Simulation summary

* Sc3Ag2Ga4 in C2/m, #12: HSE N(E) within ~0.2 eV of EF 0.424 states/eV per atom
* TaPt2SSe5 in P3m1, #156: r²SCAN+D3(BJ) N(E) within ~0.2 eV of EF 0.242 states/eV per atom
* Ag2Cu3In in Cm, (010) surface, 4.6 Å film: GGA-PBEsol N(E) within ~0.2 eV of EF 0.335 states/eV per atom
* SrCa2Al, (110)-oriented slab, about 8 Å thick (on the ordered crystal's own axes): GGA-PBEsol N(E) within ~0.2 eV of EF 0.956 states/eV per atom
* YZrGe in P4/nmm, #129: GGA-PBEsol N(E) within ~0.2 eV of EF 0.899 states/eV per atom, GH 45.89 GPa, polycrystalline Young's modulus (Hill) 117.4 GPa, elastic stiffness coefficient c11 131.2 GPa, elastic stiffness coefficient c12 77.30 GPa, elastic stiffness coefficient c13 49.30 GPa
* MoPt6Zn in P4/mmm, #123: LDA N(E) within ~0.2 eV of EF 0.683 states/eV per atom
* B4N2PAs in P3m1, #156: r²SCAN N(E) within ~0.2 eV of EF 0.041 states/eV per atom
* Nb3Mo5 in Cmmm, #65: LDA N(E) within ~0.2 eV of EF 0.563 states/eV per atom
* Lu2InGe in Amm2, #38: r²SCAN N(E) within ~0.2 eV of EF 0.522 states/eV per atom, Fermi-surface average of vF 4.678 10⁵ m/s, direction-averaged Drude plasma frequency 3.825 eV, ρ0λ averaged over transport directions 17.28 10⁻¹⁶ Ω m²
* Hf3B4 in Immm: GGA-PBEsol N(E) within ~0.2 eV of EF 0.388 states/eV per atom
* Au2Al in Fm-3m: vdW-DF3-opt2 N(E) within ~0.2 eV of EF 0.337 states/eV per atom, Fermi-surface average of vF 12.95 10⁵ m/s
* CuInSn2O6 in R3, #146, -3% uniaxial strain along [0001]: LDA N(E) within ~0.2 eV of EF 0.738 states/eV per atom
* La2Rh in R-3m, #166, -2.4% biaxial strain in the (0001) plane, other dimensions held: GGA-PBEsol (remark: doubtful: it relaxed to a cell whose proportions differ from the given one's by over 8%) N(E) within ~0.2 eV of EF 0.978 states/eV per atom, Fermi-surface average of vF 4.045 10⁵ m/s, energy relative to the unstrained structure 10.86 meV/atom, mean in-plane stress (negative in compression) -2.646 GPa
* HfTiZnIn in P4mm, #99, +1.2% biaxial strain in the (001) plane: MS-B86bl N(E) within ~0.2 eV of EF 0.975 states/eV per atom, Fermi-surface average of vF 2.549 10⁵ m/s, energy relative to the unstrained structure 1.641 meV/atom, mean in-plane stress (negative in compression) 1.070 GPa
* NbMo4Si in Amm2, #38, -1% uniaxial strain along [001]: GGA-PBEsol N(E) within ~0.2 eV of EF 0.812 states/eV per atom, energy relative to the unstrained structure 1.046 meV/atom, uniaxial stress (tension positive) -2.195 GPa
* LuCuP2 in P4/nmm, #129: GGA-PBEsol N(E) within ~0.2 eV of EF 0.193 states/eV per atom
* Ti8N3O2 (110) surface in C2/m, #12, 10.1 Å film: r²SCAN N(E) within ~0.2 eV of EF 0.684 states/eV per atom
* BaAgGa3 in I4mm, #107: HSE N(E) within ~0.2 eV of EF 0.354 states/eV per atom
* CaCd3 in Pm-3m, #221, on the lattice of CaIn3: HSEsol N(E) within ~0.2 eV of EF 0.479 states/eV per atom, Fermi-surface average of vF 9.057 10⁵ m/s
* Zr2PdSi2 in Immm: GGA-PBEsol N(E) within ~0.2 eV of EF 0.627 states/eV per atom, GH 98.61 GPa, polycrystalline Young's modulus (Hill) 246.7 GPa, Voigt-Reuss-Hill Poisson ratio ν_VRH 0.251, longitudinal sound speed in the polycrystalline material 6.560 km s⁻¹, polycrystalline shear wave velocity 3.784 km s⁻¹
* Mg3NbAu4 in P4/mmm, #123: r²SCAN N(E) within ~0.2 eV of EF 0.388 states/eV per atom
* ScHfZr3 in Cm, #8, +1.6% biaxial strain in the (001) plane: vdW-DF2 N(E) within ~0.2 eV of EF 1.645 states/eV per atom, energy relative to the unstrained structure 4.509 meV/atom, mean in-plane stress (negative in compression) 1.852 GPa
* Mg2CoZn2Hg in C2/m, #12, on the lattice of Mg2CoZn2Cu: r²SCAN+rVV10 N(E) within ~0.2 eV of EF 0.417 states/eV per atom
* CaPtAu2 in P4/mmm: HSE N(E) within ~0.2 eV of EF 0.137 states/eV per atom, GH 37.96 GPa, polycrystalline Young's modulus (Hill) 102.3 GPa, elastic stiffness coefficient c11 159.4 GPa, elastic stiffness coefficient c12 75.77 GPa, elastic stiffness coefficient c13 96.13 GPa
* VPtGa in P63/mmc, #194: GGA-PBEsol (remark: not the ground state; doubtful) N(E) within ~0.2 eV of EF 1.051 states/eV per atom
* Y2Ni4SnSi3 in Amm2: r²SCAN N(E) within ~0.2 eV of EF 0.594 states/eV per atom
* AuNiSn in P-62m, #189, +0.8% biaxial strain in the (11-20) plane: HSE N(E) within ~0.2 eV of EF 0.430 states/eV per atom
* Ca3Pt2In3 in P-62m, #189: vdW-DF-cx N(E) within ~0.2 eV of EF 0.556 states/eV per atom
* ScCu2In in Fm-3m, #225, on the lattice of GdCu2In: r²SCAN N(E) within ~0.2 eV of EF 0.394 states/eV per atom, Fermi-surface average of vF 6.098 10⁵ m/s
* Ba2Al7Sn in P-4m2, #115, on the lattice of Ba2Al7Ge: GGA-PBEsol N(E) within ~0.2 eV of EF 0.252 states/eV per atom
* YScCu in I4mm: OFR2 N(E) within ~0.2 eV of EF 1.316 states/eV per atom, Fermi-surface average of vF 1.860 10⁵ m/s
* Ni2CuAl in I4/mmm, #139, -1% biaxial strain in the (001) plane: r²SCAN N(E) within ~0.2 eV of EF 0.328 states/eV per atom, Fermi-surface average of vF 6.737 10⁵ m/s, energy relative to the unstrained structure 1.178 meV/atom, mean in-plane stress (negative in compression) -1.457 GPa